Computed values

## kravtsovite (PdAg2S)
HSE06 hybrid DFT results
net magnetization: 0.00 μB/atom

## Ca3ScIn12 [P4/mmm]
r2SCAN meta-GGA results
imaginary part of the interband dielectric function at 3 eV: 7.4
imaginary part of the interband dielectric function at 5 eV: 5.1

## Sc2NbSb [P4/mmm]
r2SCAN meta-GGA results
crystal density: 5.945 g/cc
mean distance to the closest neighbouring atom: 3.032 Å
cell length a: 3.676 Å
c-axis lattice parameter: 6.294 Å
mean distance between the scandium site and the 10 closest atoms: 3.061 Å

## Ga3Al2P3S3 [Pmm2]
r2SCAN meta-GGA results
bulk/shear modulus ratio: 1.68
longitudinal sound velocity vL: 5.76 km/s
shear wave velocity: 3.32 km/s
average sound velocity: 3.68 km/s
Debye temperature (ΘD): 396 K
glass limit of κ_lat: 0.90 W m-1 K-1

## RbPu2SbS8 [Cm]
r2SCAN+rVV10 shifted to the HSE06 gap results
index of refraction at 589 nm for light polarized 5° from the c-axis: 2.62
refractive index at 589 nm for light polarized almost perpendicular to the bc plane: 2.92
b-axis refractive index at 589 nm: 3.33

## C6H4CdN4S2 [P2_1/m]
r2SCAN+rVV10 results
rigidity modulus: 6.0 GPa
Young's modulus of elasticity: 15.4 GPa
Poisson ratio: 0.29
crystal density: 2.23 g/cc
K: 11.7 GPa
elastic anisotropy (universal index): 5.0

## Sc2OsZn [P4/mmm]
r2SCAN meta-GGA results
abs. cross section per particle volume (small sphere in water, 400–700 nm): 13 μm²/μm³
abs. cross section per particle volume (small sphere in water, 700–1350 nm): 7.9 μm²/μm³

## Ta2Nb2S7Se [P3m1]
HSE12 results
average DOS within approximately ±0.4 eV of the Fermi level: 0.405 states/eV per atom

## CuIn3Sb2Te2 [P-4m2]
HSE06 hybrid DFT results
calculated minimum direct energy gap: 0.498 eV

## AmAu4 [I4/mmm]
r2SCAN meta-GGA results
mean Bader charge on americium atoms: 1.49 e
mean Bader charge on gold atoms: -0.37 e

## ordered Hg0.5Cd0.5Br [R-3m]
r2SCAN+rVV10 results
V/N: 30.8 Å³/atom

## CsNa2NpO5 [Immm]
r2SCAN meta-GGA results
convex hull distance ΔE_hull: 30 meV/atom
E_coh: 4.76 eV atom⁻¹
crystal density: 5.59 g/cc
SOC-corrected formation energy: -2.417 eV atom⁻¹

## C13H21NO3 [P21]
r2SCAN+rVV10 results
elastic stiffness C46: 4.0 GPa

## monolayer GaSe on Tl(10-10)
r2SCAN+rVV10 with HSE06 band edges results
remark: this method failed a lab check: a barrier's change between two contacts, against spectra
Schottky barrier to the conduction band: 0.519 eV
Schottky barrier to the valence band: 2.47 eV

## SrAu6Ge4 [I-42m]
r2SCAN meta-GGA results
L*: 83
CIELAB a*: -1
CIE 1976 b* coordinate: 0.00
chroma in the CIE L*a*b* colour space: 1

## KSr(CO3)F (potassium strontium carbonate fluoride) [P-6m2]
r2SCAN meta-GGA results
effective hole mass parallel to the ab plane: 1.4 mₑ

## Sr2MgSbAs [Cmc2_1], evaluated at temperature T = 600 K
r2SCAN+rVV10 results
phonon thermal conductivity along the a axis: 1.8 W m-1 K-1
lattice contribution to the b-axis thermal conductivity: 1.0 W m-1 K-1
c-axis lattice thermal conductivity: 1.3 W m-1 K-1

## AlTeI [Pnma], Al-site Be (Be_Al)
the study of a defect (r2SCAN+rVV10, against HSE06's band edges, with one trapped carrier's self-interaction removed) results
formation energy of the defect with the Fermi level at mid-gap, under growth conditions that favour it: 0.65 eV

## β-gallium oxide [C2/m], Cr interstitial (Cr_i)
r2SCAN with HSE06 band edges results
remark: further charges may be stable
photoluminescence linewidth at 300 K for recombination of a conduction-band electron with the defect in charge state +4: 0.69 eV

## Fe4RhIr3 [Pmmm]
r2SCAN meta-GGA results
N(EF): 0.25 per eV per atom

## largely disordered Ir3Lu on amorphous Al2O3 with 7 O/nm² between them
r2SCAN meta-GGA results
remark: a learned potential made the glass; this method failed its lab check
EWF: 5.172 eV

## Ag5Ga7 [C2/m]
r2SCAN meta-GGA results
abs. cross section per particle volume (small sphere in water, 400–700 nm): 8.2 μm²/μm³
abs. cross section per particle volume (small sphere in water, 700–1350 nm): 2.2 μm²/μm³

## MgGaAlSe4 [I-4]
r2SCAN+rVV10 results
r.m.s. amplitude of thermal vibration of Se along the c-axis at T = 298 K: 0.107 Å
rms thermal displacement of Se atoms normal to the c axis at 298 K: 0.106 Å

## orthorhombic NiSi (111) grown on cubic TiN (100)
r2SCAN+rVV10 results
ideal work of separation (W_sep): 2.17 J/m²
shortest interfacial contact distance: 1.85 Å
contact potential difference Φ(NiSi) − Φ(TiN): 1.67 eV